r²SCAN run on tetragonal NaNbO3 in P4/mbm, tetragonal finished: unit cell volume = 118.6 Å³, number of atoms in the cell = 10
HSE06 run on LiGeBO3 in P-1 finished: unit cell volume = 152.6 Å³, number of atoms in the cell = 12
PBEsol run on monoclinic Al2 Cu2 Pt1 in Cm, monoclinic finished: unit cell volume = 132.1 Å³, number of formula units Z = 2, volume per atom = 13.21 Å³
BEEF-vdW run on tetragonal Cu1 La1 Sb2 in P4/nmm, tetragonal finished: unit cell volume (8 atoms) = 204.4 Å³
r²SCAN run on tetragonal As2 Ba1 Cu2 in I4/mmm, tetragonal finished: unit cell volume (Z = 2) = 208.1 Å³
r2SCAN+rVV10 run on SrBr2·2H2O in C2/m finished: unit cell volume = 327.2 Å³, number of atoms in the cell = 18, volume per atom = 18.18 Å³
PET-OMat-S (machine-learned potential) run on V4NO in I41md finished: unit cell volume (24 atoms) = 290.6 Å³
BEEF-vdW run on hexagonal In1 Ni2 Sn1 in P-6m2, hexagonal finished: unit cell volume = 72.56 Å³, number of formula units Z = 1